Pb2AlTaO6 (No. 123) by PBEsol => volume of the conventional unit cell 121.5 Å³, number of formula units Z 1
HfSnSeS3 (No. 12) by r²SCAN+rVV10 => unit cell volume 570.9 Å³, number of atoms in the cell 24
LaRh3Al2 (No. 191) by LDA => cell volume (6 atoms) 100.3 Å³
HfZrTi6N8 (Fmmm) by PET-OMat-S (machine-learned potential) => conventional cell volume 657.6 Å³, number of formula units Z 4
Ga4NAs2P (No. 121) by r2SCAN => volume of the unit cell 299.8 Å³, number of atoms in the cell 16, volume per atom 18.74 Å³
Ti4CrN5 (No. 166) by PBEsol => cell volume V (hexagonal axes, 30 atoms) 273.4 Å³
Mn3NiAs4 (No. 10) by r2SCAN => conventional cell volume (8 atoms) 129.4 Å³
Na3Fe2SnO6 (C2) by r²SCAN+U => unit cell volume 270.0 Å³, number of formula units Z 2, volume per atom 11.25 Å³